Formula & Space group & Theory & Result \\
\hline
orthorhombic ordered W0.75Mo0.25C & Imm2 & DFT-PBEsol & volume of the unit cell (16 atoms) 164.1 Å³ \\
orthorhombic Al3Cu7Ag2 & Imm2 & PET-MAD-S 1.6 (machine-learned potential) & volume of the conventional unit cell 314.4 Å³; number of formula units Z 2 \\
Ti2CS MAX phase & - & DFT-r2SCAN & unit-cell volume (8 atoms) 99.68 Å³ \\
triclinic BiPbAlGaMgLi & P-1 & DFT-r2SCAN & cell volume (36 atoms) 887.4 Å³ \\
trigonal AlKPH & P3m1 & r2SCAN+rVV10 & unit cell volume (Z = 1) 79.44 Å³ \\
cubic zinc telluride (ZnTe) & F-43m & LAK & cell volume (Z = 4) 240.3 Å³ \\
monoclinic Au3Na2KC6 & C2/m & SOGGA & unit cell volume 472.5 Å³; number of atoms in the cell 24 \\
brucite magnesium hydroxide & P-3m1 & DFT-r2SCAN & unit-cell volume 40.05 Å³; number of formula units Z 1; volume per atom 8.010 Å³ \\
rhombohedral Ga2In3P5 & R3m & GFN1-xTB (tight binding) & volume of the conventional unit cell (hexagonal axes) 737.0 Å³; number of formula units Z 3 \\
FeRuPd2 & P3m1 & DFT-PBEsol & conventional cell volume 53.62 Å³; number of formula units Z 1 \\
orthorhombic NiPt2Hf3Si3 & Imm2 & PET-OMat-S (machine-learned potential) & unit cell volume 322.6 Å³; number of formula units Z 2; volume per atom 17.92 Å³ \\
orthorhombic zirconium monosilicide (ZrSi) & Cmmm & DFT-PBEsol & unit cell volume (4 atoms) 70.09 Å³; volume per atom 17.52 Å³ \\